Simulation summary

According to r²SCAN, intermetallic Ta<sub>4</sub>NbMo<sub>7</sub> (space group I4/mmm) has a mean density of states in a window of roughly ±0.4 eV centred on E<sub>F</sub> of 0.606 states/eV per atom and a largest normal-mode wavenumber at the simulation cell's Brillouin-zone center of 260.5 cm^-1.
At the r2SCAN+rVV10 level, a tin(110)/platinum disulfide (0001) junction shows a minimum distance across the interface d<sub>min</sub> of 2.87 Å and an interfacial dipole of -0.80 eV.
According to r²SCAN, intermetallic Hf<sub>12</sub>Al<sub>3</sub>Sn (space group P4/mmm) has a main component V<sub>zz</sub> of the EFG tensor at Sn of -0.32 ×10²¹ V/m² and an asymmetry parameter η of the Sn EFG tensor of 0.00.
According to r²SCAN, TbBS3 (space group Pna21) has a main component V<sub>zz</sub> of the EFG tensor at B of 2.60 ×10²¹ V/m², an asymmetry parameter η of the B EFG tensor of 0.10, an abs(C<sub>Q</sub>) for B of 2.55 MHz and a highest zero-field quadrupole resonance frequency of the B nuclei of 1.28 MHz.